| formula | space group | system | theory | result |
|---|---|---|---|---|
| HgZn3S3Te | R3m | (0001) in-plane biaxial strain of +1.6% | r2SCAN | a 4.045 Å; lattice parameter c 39.89 Å; crystallographic density Dx 5.470 g/cm³; mean nearest-neighbour distance 2.418 Å; shortest center-to-vertex distance in the Zn coordination polyhedron 2.333 Å; largest Zn–ligand distance in the first coordination shell 2.640 Å |
| Sc3Sb2Se | Immm | uniaxially strained by -1.2% along [100] | r2SCAN | a 4.000 Å; b-axis length 5.776 Å; lattice parameter c 12.28 Å; crystallographic density Dx 5.354 g/cm³; mean nearest-neighbour distance 2.840 Å; shortest center-to-vertex distance in the Se coordination polyhedron 2.796 Å |
| MnFe11Pt2Pd2 | Amm2 | -1.6% biaxial strain in the (100) plane | PBEsol | a 3.890 Å; b-axis length 14.68 Å; lattice parameter c 6.917 Å; crystallographic density Dx 10.70 g/cm³; mean nearest-neighbour distance 2.499 Å; shortest center-to-vertex distance in the Pd coordination polyhedron 2.512 Å |
| inverse spinel nickel ferrite | Imma | - | optB88-vdW | a 5.868 Å; b-axis length 5.913 Å; lattice parameter c 8.266 Å |
| Hf3Al2B4 | R32 | uniaxially strained by +0.8% along [1-100] | r2SCAN | a 6.024 Å; lattice parameter c 10.75 Å; crystallographic density Dx 9.378 g/cm³; mean nearest-neighbour distance 2.106 Å; shortest center-to-vertex distance in the B coordination polyhedron 1.785 Å; largest B–ligand distance in the first coordination shell 1.791 Å |
| CuZrP2 | P4/nmm | under 6 GPa pressure | r2SCAN | a 3.552 Å; lattice parameter c 9.192 Å; crystallographic density Dx 6.207 g/cm³; mean nearest-neighbour distance 2.488 Å; shortest center-to-vertex distance in the Cu coordination polyhedron 2.379 Å; largest Cu–ligand distance in the first coordination shell 2.512 Å |
| TaMo7 | P4/mmm | uniaxially strained by -2.4% along [110] | r2SCAN | a 4.441 Å; lattice parameter c 6.392 Å; crystallographic density Dx 11.24 g/cm³; mean nearest-neighbour distance 2.730 Å; shortest center-to-vertex distance in the Mo coordination polyhedron 2.724 Å; largest Mo–ligand distance in the first coordination shell 2.747 Å |
| U3ReO12 | Im-3m | - | PBEsol | a 8.102 Å; crystallographic density Dx 6.820 g/cm³; mean nearest-neighbour distance 1.969 Å |